{"compound": "Ir5Zn2GaB2", "space_group": "P4/mbm, No. 127", "method": "r²SCAN", "convex hull distance ΔE_hull [meV atom⁻¹]": 22, "cohesive energy [eV atom⁻¹]": 5.70, "N(EF) [per eV per atom]": 0.22, "band-structure Sommerfeld coefficient γ_band [mJ/(mol K²)]": 5.2, "ρ_calc [g/cm^3]": 15.52, "formation energy with SOC [eV atom⁻¹]": -0.303}